First-principles data

We ran r2SCAN on Cs₂YbBrCl₃ (space group Cmcm) and found that its cell volume V is 1004 Å³ and its number of atoms in the cell is 28.
We ran r2SCAN on GeHfO₄ (space group Cmmm) and found that its unit cell volume is 130.8 Å³ and its number of atoms in the cell is 12.
When distrontium cuprate (space group Immm) is calculated with PBEsol (remark: doubtful: it relaxed to a cell whose proportions differ from the given one's by over 8%), the volume of the unit cell is 171.3 Å³ and the number of atoms in the cell is 12.
We ran r2SCAN on NbSbO₅ (space group Cc) and found that its cell volume V (Z = 4) is 411.3 Å³ and its volume per atom is 14.69 Å³.
We ran r2SCAN on Li₃CaTaO₅ (space group P1) and found that its unit cell volume is 213.6 Å³, its number of formula units Z is 2 and its volume per atom is 10.68 Å³.
We ran vdW-DF3-opt1 on AuAlS₂ (space group I4̄2d) and found that its unit cell volume is 331.1 Å³, its number of atoms in the cell is 16 and its volume per atom is 20.69 Å³.
When Ni₈As₆BiSb (space group Fmm2) is calculated with PBE, the unit cell volume is 1000 Å³ and the number of formula units Z is 4.
When YSc₃HfZrO₁₀ (space group Cm) is calculated with PBE, the volume of the unit cell is 455.8 Å³ and the number of formula units Z is 2.
When GaZrTaO6 (space group P42nm) is calculated with PBE+D3, the unit-cell volume is 209.5 Å³ and the number of atoms in the cell is 18.
We ran PBEsol on rock-salt ZnTe (space group Fm-3m) and found that its cell volume V is 180.3 Å³ and its number of formula units Z is 4.
When MoRh₂Cu (space group I4/mmm) is calculated with r2SCAN-L, the unit cell volume (Z = 2) is 111.1 Å³.
We ran PBEsol on RhZnCu4 (space group F-43m) and found that its unit-cell volume is 294.0 Å³ and its number of formula units Z is 4.
We ran PBEsol on InGaNAs (space group P3m1) and found that its unit cell volume (4 atoms) is 75.41 Å³.
We ran WC on Ga3As2Sb (space group P3m1) and found that its cell volume (Z = 1) is 149.1 Å³.
We ran r2SCAN+rVV10 on NaInTe2 (space group I4/mcm) and found that its unit cell volume is 493.4 Å³, its number of atoms in the cell is 16 and its volume per atom is 30.84 Å³.
When B5N2As3 (space group Imm2) is calculated with PET-MAD-S 1.6 (machine-learned potential), the unit cell volume (Z = 2) is 204.6 Å³.